compound  space group  theory  result
LaRhSe3  Pnma  Boltzmann equation in r2SCAN+rVV10  share of the lattice thermal conductivity that is tunnelling between modes at 300 K by the Boltzmann equation in r2SCAN 3.78 %; ratio of the best direction's lattice thermal conductivity to the worst's at 300 K by the Boltzmann equation in r2SCAN 3.40; lattice thermal conductivity in its worst direction at 300 K by the Boltzmann equation in r2SCAN 2.19 W/(m K); mean width of the phonons, as a share of their frequency, at 300 K by the Boltzmann equation in r2SCAN 0.80 %; mean lattice thermal conductivity at 300 K by the Boltzmann equation in r2SCAN 4.17 W/(m K)
Al11O15N  P1  Boltzmann equation in r2SCAN  share of the lattice thermal conductivity that is tunnelling between modes at 300 K by the Boltzmann equation in r2SCAN 2.64 %; ratio of the best direction's lattice thermal conductivity to the worst's at 300 K by the Boltzmann equation in r2SCAN 1.16; lattice thermal conductivity in its worst direction at 300 K by the Boltzmann equation in r2SCAN 26.05 W/(m K); mean width of the phonons, as a share of their frequency, at 300 K by the Boltzmann equation in r2SCAN 0.72 %; mean lattice thermal conductivity at 300 K by the Boltzmann equation in r2SCAN 28.48 W/(m K); mean lattice thermal conductivity in r2SCAN at 300 K in grains of 20 nm 6.8 W/(m K)